Computed values

Task: estimate the HSE06 result for La17O36Sc6Y (P1).
Answer: volume of the unit cell (Z = 1) 976.2 Å³

Task: estimate the HSE06 result for hübnerite (manganese tungsten oxide).
Answer: conventional cell volume 139.1 Å³ and number of atoms in the cell 12

Q: What does r²SCAN give for FeMn6Ru5 (Immm)?
A: The conventional cell volume is 320.6 Å³ and the number of formula units Z is 2.

Q: What does PBEsol give for B2CoNi (Pmn21)?
A: The volume of the conventional unit cell (8 atoms) is 61.61 Å³.

Q: What does PET-MAD-S 1.6 (machine-learned potential) give for Cs2F6TlW (Fm-3m)?
A: The conventional cell volume is 825.5 Å³ and the number of atoms in the cell is 40.

Q: What does SevenNet-0 (machine-learned potential) give for SrCO3 (strontium carbonate) (C2/m)?
A: The unit-cell volume (Z = 4) is 280.1 Å³.

Task: estimate the rSCAN result for AsRhSr (P63/mmc).
Answer: unit cell volume (6 atoms) 139.4 Å³

Task: estimate the LDA result for GeNi3PdSi (P21/m).
Answer: volume of the unit cell 139.6 Å³, number of atoms in the cell 12 and volume per atom 11.64 Å³